Calculated properties

Q: What does HSE06+SOC give for InSiP3 (Pnma)?
A: The σ_c/τ (undoped, 300 K) is 0.00013 ×10¹⁸ per Ω m s, the σ_c/τ (undoped, 600 K) is 0.051 ×10¹⁸ per Ω m s and the σ_c/τ (undoped, 900 K) is 0.50 ×10¹⁸ per Ω m s.

Q: What does r2SCAN+SOC give for MoTe2 (P-6m2) (remark: The undoped crystal's own electrons and holes change the coefficient by 10 μV/K or more up to 10¹⁹ per cm³ at 900 K, and the second set's often at heavier doping and lower temperature too. Those values hang on the gap, and on giving electrons and holes the same relaxation time. r2SCAN usually makes a gap too narrow. HSE06 gives these bands a gap of 1.17 eV)?
A: The undoped electrical conductivity over relaxation time at 600 K is 0.0016 ×10¹⁸ per Ω m s and the undoped electrical conductivity over relaxation time at 900 K is 0.059 ×10¹⁸ per Ω m s.

Task: estimate the HSE06+SOC result for LaAsTe (Pnma).
Answer: σ_aa/τ at zero doping and T = 300 K 0.0015 ×10¹⁸ per Ω m s, σ_aa/τ at zero doping and T = 600 K 0.15 ×10¹⁸ per Ω m s, σ_aa/τ at zero doping and T = 900 K 0.80 ×10¹⁸ per Ω m s, ratio of b-axis electrical conductivity to relaxation time at room temperature without doping 0.0017 ×10¹⁸ per Ω m s, ratio of b-axis electrical conductivity to relaxation time at 600 K without doping 0.21 ×10¹⁸ per Ω m s and ratio of b-axis electrical conductivity to relaxation time at 900 K without doping 1.4 ×10¹⁸ per Ω m s

Q: What does r2SCAN+SOC give for BaSe3 (P-421m) (remark: The undoped crystal's own electrons and holes change the coefficient by 10 μV/K or more up to 10¹⁸ per cm³ at 900 K, and the second set's often at heavier doping and lower temperature too. Those values hang on the gap, and on giving electrons and holes the same relaxation time. r2SCAN usually makes a gap too narrow. HSE06 gives these bands a gap of 1.85 eV)?
A: The σ_aa/τ at zero doping and T = 900 K is 0.0044 ×10¹⁸ per Ω m s and the σ_c/τ (undoped, 900 K) is 0.0025 ×10¹⁸ per Ω m s.

Q: What does hybrid DFT (HSE06) give for DyCdGa (P-62m)?
A: The undoped electrical conductivity over relaxation time at room temperature is 73 ×10¹⁸ per Ω m s, the undoped electrical conductivity over relaxation time at 600 K is 72 ×10¹⁸ per Ω m s and the undoped electrical conductivity over relaxation time at 900 K is 73 ×10¹⁸ per Ω m s.

Task: estimate the HSE06+SOC result for Ca3Al2Ge2 (Immm).
Answer: σ_c/τ (undoped, 300 K) 20 ×10¹⁸ per Ω m s, σ_c/τ (undoped, 600 K) 19 ×10¹⁸ per Ω m s and σ_c/τ (undoped, 900 K) 19 ×10¹⁸ per Ω m s

Task: estimate the r2SCAN+SOC result for ordered Mg0.5Hg0.5SnAs2 (I-4) (remark: The undoped crystal's own electrons and holes change the coefficient by 10 μV/K or more up to 10¹⁸ per cm³ at 300 K, up to 10¹⁹ at 600 K and up to 10²⁰ at 900 K, and the second set's often at heavier doping and lower temperature too. Those values, of which some even have their sign reversed, hang on the gap, and on giving electrons and holes the same relaxation time. r2SCAN usually makes a gap too narrow. HSE06 gives these bands a gap of 0.41 eV).
Answer: σ_aa/τ at zero doping and T = 300 K 0.12 ×10¹⁸ per Ω m s, σ_aa/τ at zero doping and T = 600 K 0.65 ×10¹⁸ per Ω m s, σ_aa/τ at zero doping and T = 900 K 1.5 ×10¹⁸ per Ω m s, σ_c/τ (undoped, 300 K) 0.12 ×10¹⁸ per Ω m s, σ_c/τ (undoped, 600 K) 0.62 ×10¹⁸ per Ω m s and σ_c/τ (undoped, 900 K) 1.4 ×10¹⁸ per Ω m s

Task: estimate the r2SCAN+SOC result for Ba2S3 (I41md).
Answer: σ_aa/τ at zero doping and T = 900 K 0.00047 ×10¹⁸ per Ω m s

Q: What does r2SCAN+SOC give for Cu2CdSnTe3S (Cm) (remark: The undoped crystal's own electrons and holes change the coefficient by 10 μV/K or more up to 10¹⁸ per cm³ at 300 K, up to 10¹⁹ at 600 K and up to 10²⁰ at 900 K, and the second set's often at heavier doping and lower temperature too. Those values, of which some even have their sign reversed, hang on the gap, and on giving electrons and holes the same relaxation time. r2SCAN usually makes a gap too narrow. HSE06 gives these bands a gap of 0.62 eV)?
A: The undoped σ/τ along the least conducting axis at room temperature is 0.085 ×10¹⁸ per Ω m s, the undoped σ/τ along the least conducting axis at 600 K is 0.81 ×10¹⁸ per Ω m s and the undoped σ/τ along the least conducting axis at 900 K is 2.3 ×10¹⁸ per Ω m s.

Q: What does r2SCAN+SOC give for BaAgSeF (P4/nmm)?
A: The σ_aa/τ at zero doping and T = 900 K is 0.00020 ×10¹⁸ per Ω m s and the σ_c/τ (undoped, 900 K) is 0.00010 ×10¹⁸ per Ω m s.

Task: estimate the HSE06+SOC result for BeAlB (F-43m).
Answer: undoped electrical conductivity over relaxation time at room temperature 0.042 ×10¹⁸ per Ω m s, undoped electrical conductivity over relaxation time at 600 K 1.1 ×10¹⁸ per Ω m s and undoped electrical conductivity over relaxation time at 900 K 4.1 ×10¹⁸ per Ω m s

Q: What does r2SCAN+SOC give for AgCuCdSiTe4 (I-4) (remark: The undoped crystal's own electrons and holes change the coefficient by 10 μV/K or more up to 10¹⁸ per cm³ at 600 K and up to 10¹⁹ at 900 K, and the second set's often at heavier doping and lower temperature too. Those values, of which some even have their sign reversed, hang on the gap, and on giving electrons and holes the same relaxation time. r2SCAN usually makes a gap too narrow. HSE06 gives these bands a gap of 0.96 eV)?
A: The σ_aa/τ at zero doping and T = 300 K is 5.8e-05 ×10¹⁸ per Ω m s, the σ_aa/τ at zero doping and T = 600 K is 0.023 ×10¹⁸ per Ω m s, the σ_aa/τ at zero doping and T = 900 K is 0.25 ×10¹⁸ per Ω m s, the σ_c/τ (undoped, 300 K) is 5.9e-05 ×10¹⁸ per Ω m s, the σ_c/τ (undoped, 600 K) is 0.022 ×10¹⁸ per Ω m s and the σ_c/τ (undoped, 900 K) is 0.21 ×10¹⁸ per Ω m s.

Q: What does r2SCAN+SOC give for InBi (P4/nmm) (remark: The undoped crystal's own electrons and holes change the coefficient by 10 μV/K or more up to 10²⁰ per cm³ at 300 K, up to 10²¹ at 600 K and up to 10²¹ at 900 K, and the second set's often at heavier doping and lower temperature too. Those values hang on the overlap, and on giving electrons and holes the same relaxation time. r2SCAN can close a real gap. HSE06 gives these bands no gap)?
A: The undoped electrical conductivity over relaxation time at room temperature is 61 ×10¹⁸ per Ω m s, the undoped electrical conductivity over relaxation time at 600 K is 68 ×10¹⁸ per Ω m s and the undoped electrical conductivity over relaxation time at 900 K is 79 ×10¹⁸ per Ω m s.

Task: estimate the HSE06+SOC result for BaCdAsF (P4/nmm).
Answer: undoped electrical conductivity over relaxation time at 900 K 0.00045 ×10¹⁸ per Ω m s

Q: What does r2SCAN+SOC give for ordered In0.25Ga0.75As (P-43m) (remark: The undoped crystal's own electrons and holes change the coefficient by 10 μV/K or more up to 10¹⁸ per cm³ at 600 K and up to 10¹⁹ at 900 K, and the second set's often at heavier doping and lower temperature too. Those values hang on the gap, and on giving electrons and holes the same relaxation time. r2SCAN usually makes a gap too narrow. HSE06 gives these bands a gap of 0.89 eV)?
A: The undoped electrical conductivity over relaxation time at room temperature is 4e-05 ×10¹⁸ per Ω m s, the undoped electrical conductivity over relaxation time at 600 K is 0.019 ×10¹⁸ per Ω m s and the undoped electrical conductivity over relaxation time at 900 K is 0.18 ×10¹⁸ per Ω m s.

Q: What does HSE06+SOC give for CaBi3O6 (R-3)?
A: The undoped electrical conductivity over relaxation time at room temperature is 190 ×10¹⁸ per Ω m s, the undoped electrical conductivity over relaxation time at 600 K is 190 ×10¹⁸ per Ω m s and the undoped electrical conductivity over relaxation time at 900 K is 180 ×10¹⁸ per Ω m s.